[DFT-LDA] orthorhombic Cu2NiSc3 (Cmmm): N(E) within ~0.2 eV of EF = 0.702 states/eV per atom
[HSE06 hybrid DFT] monoclinic Ga5Al3Co6 (Pm) (remark: doubtful: it includes the strain energy of another functional's geometry): energy relative to the composition-weighted average of Co3Ga4 and Co3Al4 in their R-3m forms = -6.901 meV per atom
[r2SCAN meta-GGA] tetragonal Rh2LaSi2 (I4/mmm): number of electrons in occupied 3p states per Si atom = 2.7, barycentre of the filled part of the Si 3p band referenced to the Fermi energy = -3.76 eV
[r²SCAN+rVV10] hexagonal YSi2 (11-20) grown on hexagonal CdS (10-10): shortest interatomic distance across the interface = 2.53 Å, interface dipole = -0.93 eV
[r2SCAN meta-GGA] SrY2Ir9 (R-3m): C_abs/V of a small sphere in water (400–700 nm) = 12 μm²/μm³, C_abs/V of a small sphere in water (700–1350 nm) = 3.4 μm²/μm³
[r2SCAN meta-GGA] tetragonal CdTi (P4/nmm): Ti 3d PDOS at EF (states/eV/Ti atom) = 0.90, Cd 4d PDOS at EF (states/eV/Cd atom) = 0.006
[r²SCAN+rVV10 with HSE06 band edges] vertical ZrS3/CdI2 heterostructure of monolayers: conduction-band edge of ZrS3 above that of CdI2 = -1.07 eV
[r2SCAN meta-GGA] monoclinic Au2AgTeSe3I (Cm): unit-cell edge length a = 9.935 Å, b-axis lattice constant = 8.452 Å, lattice parameter c = 5.636 Å, calculated density = 7.046 g/cm^3, nearest-neighbor distance averaged over all atoms = 2.555 Å, cell angle beta (conventional cell) = 98.47 °
[r²SCAN+rVV10] monoclinic NpSr2Tl3Se6 (C2/m): enthalpy of formation = -1.3 eV/atom
[r2SCAN meta-GGA] BaSr4Ag (P21/m): number of electrons in occupied 5p states per Ba atom = 6.0, barycentre of the filled part of the Ba 5p band referenced to the Fermi energy = -14.95 eV, number of electrons in occupied 4d states per Ag atom = 9.9, barycentre of the filled part of the Ag 4d band referenced to the Fermi energy = -5.05 eV
[r²SCAN+rVV10] monoclinic VPtTe4 (C2/m): density of states at the Fermi level with spin-orbit coupling = 0.40 per eV per atom
[r2SCAN meta-GGA] rhombohedral K3B6O10Br (R3m), 300 K: phonon frequency below which 50% of the heat is carried = 65 1/cm, phonon frequency below which 90% of the heat is carried = 448 1/cm